Simulation summary

Compound, Symmetry, Case, Method, Remark, Result
HfTiSnO6, P42nm, -, r2SCAN, -, "pressure coefficient of the band gap dE_g/dP 14.6 meV/GPa; theoretical V(dE_g/dV) -3.20 eV; theoretical direct band gap deformation potential ∂Eg,dir/∂ln V -3.20 eV; bulk modulus of elasticity 219 GPa"
Ca4VO5, I4/m, -, r2SCAN+U, -, largest atom-resolved magnetic moment 2.29 μB; magnetization 0.00 T; energy of the lowest non-ferromagnetic order relative to the ferromagnetic state -26 meV per magnetic atom
monoclinic HfO₂, -, C_O–Ti_Hf pair, PBE0, some electrons of C_O–Ti_Hf(-3) may be the host's own, E(-2/-3) - E_VBM 5.40 eV
Ta6Mn5Ru, Immm, -, r2SCAN, -, PDOS(EF) of tantalum 5d orbitals per eV per atom of Ta 0.17; PDOS(EF) of manganese 3d orbitals per eV per atom of Mn 0.21; PDOS(EF) of ruthenium 4d orbitals per eV per atom of Ru 0.15
NiGa₂Te₄, P1, -, r2SCAN+rVV10, -, occupied Te 5s band centre relative to EF -11.36 eV; n(Te 5p) per atom summed over filled states 4.3; occupied Te 5p band centre relative to EF -2.90 eV
TiMoZrS₃Se₃, R3, -, r2SCAN+D3(BJ), -, volume 21.4 Å^3/atom
BaWO3(SeO3), P21/c, -, r2SCAN, -, n(Ba 5p) per atom summed over filled states 5.9; normalized first moment of the occupied Ba 5p projected density of states about the VBM -10.26 eV; n(W 5d) per atom summed over filled states 3.2; normalized first moment of the occupied W 5d projected density of states about the VBM -3.70 eV; n(Se 4p) per atom summed over filled states 2.1; normalized first moment of the occupied Se 4p projected density of states about the VBM -4.74 eV
Rb2WCl6, C2/m, "(001) surface, ending in RbCl3 over W, from the bulk band edges", r2SCAN+U+rVV10, -, surface ionization potential (IP) 6.02 eV